triclinic GeIrO3 in P-1
functional: DFT-r2SCAN
cell volume V: 828.0 Å³
number of atoms in the cell: 80

tetragonal Cu2TlAlSe4 in I-4
functional: r2SCAN+SOC
volume of the conventional unit cell (Z = 2): 376.4 Å³

Ba2LuZrO6 in C2/m
functional: DFT-PBEsol
unit cell volume: 300.8 Å³
number of atoms in the cell: 20

orthorhombic ZnSnSe2 in Imma
functional: rev-vdW-DF2
cell volume V (Z = 4): 429.6 Å³

tetragonal Al3Sb2As in I-4m2
functional: optB88-vdW
cell volume V (Z = 2): 339.9 Å³

rhombohedral LaTiAg6 in R3m
functional: DFT-r2SCAN
unit-cell volume (hexagonal axes, Z = 9): 1452 Å³

triclinic C30H26N4S4 in P-1
functional: r2SCAN+rVV10
unit cell volume: 626.6 Å³
number of atoms in the cell: 64
volume per atom: 9.790 Å³

orthorhombic NbWO5 in Amm2
functional: DFT-PBE
cell volume: 193.1 Å³
number of atoms in the cell: 14
volume per atom: 13.79 Å³

Hf3SSe5 in Cm
functional: PET-OMAD-S+D3(BJ) (machine-learned potential)
volume of the unit cell (Z = 2): 399.1 Å³

orthorhombic NiRuGe2 in Pmc2_1
functional: DFT-r2SCAN
unit-cell volume: 112.0 Å³
number of atoms in the cell: 8

Hf2ZrAu3Ag3Zn3 in Imm2
functional: optPBE-vdW
unit-cell volume (24 atoms): 432.5 Å³

HfAlB4 in P6/mmm
functional: DFT-r2SCAN
unit-cell volume (6 atoms): 55.20 Å³

Ta6AsSe3 in P21/m
functional: DFT-r2SCAN
unit cell volume (20 atoms): 370.2 Å³

rhombohedral AuAgSn4 in R-3m
functional: DFT-PBEsol
conventional cell volume (hexagonal axes, 18 atoms): 445.8 Å³
volume per atom: 24.77 Å³

CdTe
functional: Stillinger-Weber (force field)
unit-cell volume (Z = 4): 275.4 Å³
volume per atom: 34.43 Å³

fluorite-type CoSi2 in Fm-3m
functional: GFN1-xTB (tight binding)
unit cell volume: 164.1 Å³
number of atoms in the cell: 12

cubic Zr3Pt3Sb4 in I-43d
functional: DFT-r2SCAN
unit cell volume: 843.2 Å³
number of formula units Z: 4
volume per atom: 21.08 Å³

cubic CsRbZnTe in F-43m
functional: DFT-PBEsol
unit cell volume (Z = 4): 637.3 Å³

rhombohedral Al6Ge5 in R-3c
functional: DFT-r2SCAN
volume of the conventional unit cell (hexagonal axes, 66 atoms): 1323 Å³

layered LiNbO2
functional: DFT-PBEsol
volume of the unit cell (Z = 2): 75.28 Å³

monoclinic CsAlSe3 in Cc
functional: DFT-r2SCAN
unit cell volume (Z = 4): 678.5 Å³
volume per atom: 33.93 Å³

orthorhombic MgGa2SiN4 in Pmn2_1
functional: DFT-PBEsol
cell volume V (Z = 2): 176.0 Å³
volume per atom: 11.00 Å³

orthorhombic BiSnO2Br in Fmm2
functional: DFT-HSE06
unit cell volume (60 atoms): 1192 Å³

tetragonal Ba2TiNbO6 in P4/mmm
functional: AM05
unit cell volume: 132.3 Å³
number of atoms in the cell: 10
volume per atom: 13.23 Å³